Computed values

Within DFT-r2SCAN, cubic Ca-Ir-Al compound Ca6Ir7Al16 (Fm-3m) is found to have a reflectance (450 nm) of 28 %, a reflectance (550 nm) of 51 %, a reflectance (633 nm) of 55 % and a reflectance (650 nm) of 55 %. cubic CuCoMn4S8 (copper cobalt manganese sulfide) (F-43m) was studied in DFT-r2SCAN, where its electrons per atom (filled shells, Cu 3d) equals 9.6, its band centre from the Fermi level (filled shells, Cu 3d) equals -2.73 eV, its electrons per atom (filled shells, Co 3d) equals 7.5, its band centre from the Fermi level (filled shells, Co 3d) equals -2.71 eV, its electrons per atom (filled shells, Mn 3d) equals 5.2 and its band centre from the Fermi level (filled shells, Mn 3d) equals -3.66 eV. In experiments on VOSeO3(H2O) (phase not stated), the density is 3.506 g/cm³ (298 K). triclinic VO(SeO3)·H2O (P-1) was studied in r2SCAN+U+rVV10, where its shear modulus equals 29.9 GPa, its Young's modulus equals 74.5 GPa, its Poisson ratio equals 0.25, its density equals 3.66 g/cm³, its hydrostatic bulk modulus equals 42.4 GPa and its universal anisotropy index equals 3.5. orthorhombic Sr-Mg-Ga compound SrMg4Ga2 (Cmmm) was studied in DFT-r2SCAN, where its states at the Fermi level equals 0.40 per eV per atom. monoclinic Rb3AgPu2S6 (rubidium silver plutonium sulfide) (C2/m) was studied in r2SCAN+rVV10 shifted to the HSE06 gap, where its refractive index at long wavelengths equals 2.48, its electronic permittivity equals 6.17, its refractive index at 589 nm equals 2.28, its birefringence at long wavelengths equals 0.467, its birefringence at 589 nm equals 0.393 and its onset of direct absorption at 1 per μm equals 1.44 eV. Within DFT-r2SCAN, MgAg14Ge (Amm2) is found to have a field gradient Vzz (Mg) of -0.30 ×10²¹ V/m², a field gradient's asymmetry (Mg) of 0.47, a quadrupole coupling size (Mg) of 1.46 MHz, a highest NQR line (Mg) of 0.420 MHz, a field gradient Vzz (Ge) of -5.05 ×10²¹ V/m² and a field gradient's asymmetry (Ge) of 0.20. a SrBiO3 (10-1) [P2_1/c]/strontium chloride (110) [Fm-3m] stack was studied in r2SCAN+rVV10 with HSE06 band edges, where its valence offset (film less substrate) equals 2.39 eV and its conduction offset (film less substrate) equals -3.17 eV. A random solid solution of SrWxMo1−xO4 (x = 0.65) (I4_1/a) was studied in DFT-HSE06, where its gaps to the conduction edge at other points (near k = (0.36, 0.54, 0)) equals 5.65 eV. A C-for-Si substitution (CSi) in zinc silicate-II (sublattice concentration 1/8) was studied in DFT-HSE06, where its lattice constant a equals 7.006 Å, its lattice constant c equals 6.389 Å, its mean distance from the doped site to its 4 nearest neighbours equals 1.404 Å and its change in volume per atom equals -1.946 %. Within r2SCAN, for the best-conducting or the mean polarisation, orthorhombic Mg3NbN3F (Pmmm) is found to have an energy of the lowest plasmon for the best-conducting or the mean polarisation of 1.55 eV. tetragonal Ca-Y-Pd compound CaY3Pd4 (P4/mmm) was studied in DFT-r2SCAN (remark: metallic, and in good metals electrons carry most of the heat), where its bulk over shear modulus equals 2.64, its longitudinal sound speed equals 4.24 km/s, its transverse sound speed equals 2.13 km/s, its mean sound speed equals 2.39 km/s, its Debye temperature equals 256 K and its minimum lattice thermal conductivity equals 0.61 W/(m K). Within r2SCAN+rVV10, monoclinic ordered CuBr1.5Cl0.5 (C2/m) is found to have a theoretical least direct gap of 0.82 eV.